Calculated properties

- Cs2O8PbSe2 [R-3m, #166]: GGA-PBEsol directionally averaged hole effective mass (harmonic mean) 2.728 m₀, polycrystalline shear modulus in the Voigt-Reuss-Hill approximation 13.79 GPa, Young's modulus (Voigt–Reuss–Hill average) 36.32 GPa, elastic stiffness c11 54.54 GPa, elastic stiffness c12 32.12 GPa
- C22H14N2O2S [C2/c, #15], +0.8% equibiaxial strain in (100): rVV10 (remark: doubtful) directionally averaged hole effective mass (harmonic mean) 6.521 m₀
- C2I4O2Pt2 [C2/c], -1.5% biaxial strain in the (001) plane: r2SCAN+D3(BJ) (remark: doubtful) directionally averaged hole effective mass (harmonic mean) 2.150 m₀
- Br3ClFr6H2 [Cm, #8]: HSE06 (remark: doubtful) directionally averaged hole effective mass (harmonic mean) 7.094 m₀
- ZrSn3S7Se [R3m]: r²SCAN directionally averaged hole effective mass (harmonic mean) 1.028 m₀
- In2Si2O7 [Fd-3m], +1.8% shear strain between [001] and [110]: r²SCAN (remark: doubtful) directionally averaged hole effective mass (harmonic mean) 1.638 m₀
- Al3P2As [P3m1]: LDA directionally averaged hole effective mass (harmonic mean) 0.310 m₀, polycrystalline shear modulus in the Voigt-Reuss-Hill approximation 45.14 GPa, Young's modulus (Voigt–Reuss–Hill average) 115.1 GPa, elastic stiffness c11 154.3 GPa, elastic stiffness c12 55.48 GPa
- Bi2ClInSe4 [C2/m, #12]: GGA-PBEsol directionally averaged hole effective mass (harmonic mean) 0.437 m₀, polycrystalline shear modulus in the Voigt-Reuss-Hill approximation 21.47 GPa, Young's modulus (Voigt–Reuss–Hill average) 55.12 GPa, Poisson's ratio νH in the Hill approximation 0.284, longitudinal wave speed cL in a polycrystal 3.142 km/s
- BeCd2SeTe3Zn [Amm2, #38]: r²SCAN directionally averaged hole effective mass (harmonic mean) 0.255 m₀, highest Γ-point phonon frequency of the simulation cell 433.8 cm⁻¹, enthalpy of mixing ΔH_mix from the Amm2 end members Be2Cd2SeTe3 and Zn2Cd2SeTe3 -8.549 meV atom⁻¹
- CaF6LiSc [P3, #143]: r²SCAN (remark: doubtful) directionally averaged hole effective mass (harmonic mean) 4.321 m₀
- Bi4CaO8Sr [Cm, #8]: r2SCAN+D3(BJ) (remark: doubtful) directionally averaged hole effective mass (harmonic mean) 1.834 m₀
- AlBHfPbSe6 [R3, #146]: SCAN+rVV10 directionally averaged hole effective mass (harmonic mean) 0.925 m₀
- carbon diselenide [P4_2/mnm, #136]: rev-vdW-DF2 (remark: doubtful) directionally averaged hole effective mass (harmonic mean) 1.549 m₀
- Al7As3P4 [R3m, #160]: EV93 directionally averaged hole effective mass (harmonic mean) 0.350 m₀
- Al4GaP5 [I-4, #82]: PBEsol+D3 directionally averaged hole effective mass (harmonic mean) 0.313 m₀
- strontium stannate [Imma, #74], +2.4% uniaxial strain parallel to [010]: r²SCAN (remark: doubtful) directionally averaged hole effective mass (harmonic mean) 1.690 m₀